Q: What does PBEsol+U+SOC give for NaSmSe2 in R-3m (remark: other calculations of this phase find no net moment)?
A: The net moment is 4.95 μB/formula unit.

Q: What does r²SCAN give for Cs2TiS3 in Cmcm?
A: The net moment is 0.00 μB/formula unit.

Task: estimate the BLYP result for CrAg3S4 in P-43m (remark: another spin order may be lower).
Answer: net moment 1.15 μB/formula unit

Task: estimate the MS2 result for RhPtCu2 in P4/mmm (remark: another spin order may be lower).
Answer: net moment 1.21 μB/formula unit

Q: What does r²SCAN give for GeTa2V7S18 in P-3m1 (remark: the magnetic order is undecided)?
A: The net moment is 7.0 μB/formula unit.

Q: What does PBE give for B2 MnZn in Pm-3m?
A: The net moment is 0.00 μB/formula unit.

Task: estimate the r²SCAN result for BaTi2AlO in P4/nmm (remark: the magnetic order is undecided).
Answer: net moment 0.00 μB/formula unit

Task: estimate the r²SCAN result for Cs2LiIrI6 in Fm-3m.
Answer: net moment 0.00 μB/formula unit